Na2(O2)Cl (C2/m) was studied in DFT-r2SCAN, where its m*_DOS (electrons) equals 4.3 m_e, its CB effective density of states at room temperature equals 2.2e+20 per cm³, its energy offset of the next same-spin conduction band equals 3.65 eV, its spin splitting between the conduction band edges equals 3.57 eV, its hole mass equals 3.6 m_e and its m*_DOS,h equals 3.8 m_e.
ScPd6Ge (Amm2) was studied in DFT-r2SCAN, where its ⟨V_Bader⟩(Sc) equals 9.7 Å³, its ⟨V_Bader⟩(Pd) equals 16.4 Å³ and its ⟨V_Bader⟩(Ge) equals 14.1 Å³.